formula; symmetry; method; result
AuClRb₂; Cmcm; r²SCAN+rVV10 shifted to the HSE06 gap; "computed E_onset − Eg 0.98 eV; linear absorption coefficient (direct transitions, 589 nm) 11 per μm; theoretical maximum power conversion efficiency of a 0.5 μm thick solar cell from direct absorption 8.7 %"
AsCd₃I₃; Pm; r²SCAN+rVV10 shifted to the HSE06 gap; "computed E_onset − Eg 0.11 eV; photon energy at which the direct absorption coefficient reaches 10 μm⁻¹ 2.93 eV; linear absorption coefficient (direct transitions, 589 nm) 2.0 per μm; theoretical maximum power conversion efficiency of a 0.5 μm thick solar cell from direct absorption 22.1 %"